DFT results

[DFT (r2SCAN)] Rh₃P₂ (P4̄m2, no. 115): lightness (L*) = 76, CIELAB red-green coordinate a* = 0.00, colour coordinate b* = -3, CIE 1976 a,b chroma = 3
[r2SCAN+rVV10] La3SbN (P63/mmc): shear modulus G = 30.2 GPa, modulus of elasticity = 77.8 GPa, Poisson ratio = 0.29, mass density = 7.13 g/cm3, bulk modulus = 62.0 GPa, Ranganathan–Ostoja-Starzewski anisotropy index = 0.24
[r2SCAN+rVV10] K3BiCl6 (P21/c): mean Bader charge on potassium atoms = 0.87 e, mean Bader charge on bismuth atoms = 1.77 e, mean Bader charge on chlorine atoms = -0.73 e
[hybrid DFT (HSE06)] La₂ZnO₄ (Cmce, no. 64): calculated Eg^dir = 3.53 eV, calculated SOC-corrected band gap = 3.53 eV, mass density = 6.89 g/cm3, signed distance to the hull of all other phases (positive above) = 91 meV atom⁻¹
[r2SCAN+rVV10 with HSE06 band edges] CaGa₄O₇ (201̄) [C2/c]/Ga₂O₃ (101̄1) [R3̄c] interface: valence band step from Ga₂O₃ to CaGa₄O₇ = 0.63 eV, conduction band step from Ga₂O₃ to CaGa₄O₇ = 0.48 eV
[DFT (r2SCAN)] wurtzite BeO: F_vib(50 K) = 117 meV atom⁻¹, F_vib(100 K) = 117 meV atom⁻¹, F_vib(200 K) = 116 meV atom⁻¹, F_vib(298 K) = 111 meV atom⁻¹, F_vib(600 K) = 71 meV atom⁻¹, F_vib(1000 K) = -31 meV atom⁻¹
[r2SCAN+rVV10] Zn₂P₂Se₆ (R3̄, no. 148): nearest-neighbour P–Se distance = 2.19 Å, nearest-neighbour Zn–Se distance = 2.67 Å
[DFT (r2SCAN)] Ir₃Si₂ (P3̄m1, no. 164): first moment of the normalized iridium partial phonon density of states = 144 cm⁻¹, first moment of the normalized silicon partial phonon density of states = 350 cm⁻¹
[PET-OMat-S (machine-learned potential)] Sc₂Co₃Al (P6₃/mmc, no. 194): C44 = 29.38 GPa, VRH Poisson's ratio = 0.341, isotropic aggregate VP = 5.730 km s⁻¹, S-wave velocity of the polycrystalline material = 2.817 km s⁻¹, elastic-constant Debye temperature TD = 388.5 K
[DFT (r2SCAN)] LiMgAlH₆ (P321, no. 150): shear modulus G = 35.0 GPa, modulus of elasticity = 84.3 GPa, Poisson ratio = 0.20, mass density = 1.35 g/cm3, bulk modulus = 47.4 GPa, Ranganathan–Ostoja-Starzewski anisotropy index = 0.06
[r2SCAN+rVV10] GdTe (Fm-3m), (111) surface, ending in half a plane of Te over Gd: outward displacement of the outermost Te atoms relative to the slab centre = 0.00 Å
[PET-OMat-S (machine-learned potential)] NiCu₃ (P4/mmm, no. 123): formation energy from the elements = 0.01 eV atom⁻¹
[hybrid DFT (HSE06)] BaTe₄O₉ (C2/c, no. 15): calculated Eg^dir = 4.41 eV, calculated SOC-corrected band gap = 4.23 eV, calculated SOC-corrected minimum direct gap = 4.38 eV
[DFT (r2SCAN)] Y₃Rh₆Si₅ (Pmmn, no. 59): formation energy from the elements = -1.10 eV atom⁻¹
[DFT (r2SCAN)] NaGaSiO4 (R3): mass density = 3.34 g/cm3, signed distance to the hull of all other phases (positive above) = 12 meV atom⁻¹, cohesive energy = 5.36 eV atom⁻¹
[r2SCAN+rVV10 with HSE06 band edges] BaCl₂ (001) [Pnma] contacted by NiGe (101) [Pnma] (remark: this method failed a lab check: a barrier's change between two metals on one substrate): n-type Schottky barrier height = 2.24 eV, p-type Schottky barrier height = 4.01 eV
[PET-OMat-S (machine-learned potential)] SrPdSi (P2₁3, no. 198): average volume per atom = 23.8 A^3/atom
[r2SCAN with HSE06 band edges] Sr₄Zr₃TiO₁₂ (P1̄, no. 2), antisite zirconium on the titanium sublattice, in the growth that favours it most (remark: further charges may be stable; Its formation energy is below zero at every Fermi level, so either the crystal takes up this defect in bulk, or a competing phase that would limit it isn't listed): E_form at the VBM (q = 0) = -0.26 eV
[DFT (r2SCAN)] LN-type ZnTiO₃: C11 = 342 GPa, C12 = 172 GPa, C13 = 123 GPa, C33 = 271 GPa, C44 = 69.3 GPa, C14 = 11.9 GPa
[hybrid DFT (HSE06)] GeSb₄S₇ (P3̄m1, no. 164): calculated largest spacing between adjacent energy levels near the Fermi level = 0.689 eV, calculated HOMO-LUMO gap = 0.689 eV
[r2SCAN+SOC] InAl₂N₂As (Cm, no. 8), neutral antisite nitrogen on the arsenic sublattice (next to 3 Al and 1 In), 36-atom cell, from the pure elements (remark: doubtful: it includes the strain energy of another functional's geometry): ΔEf = -2.09 eV
[DFT (r2SCAN)] ZnSiP2 (Pna21), -0.75% uniaxial strain along [100]: median energy of optical transitions = 4.844 eV, strain energy Es = 0.553 meV atom⁻¹, uniaxial stress σ (positive in tension) = -1.165 GPa
[r2SCAN+rVV10] BaSb₂S₄ (P2₁/c, no. 14): normalized first moment of the occupied S 3p projected density of states about the VBM = -2.38 eV
[DFT-PBEsol] CoCu3 (Cmcm), spins up-down-up-down: ⟨dNN⟩ = 2.438 Å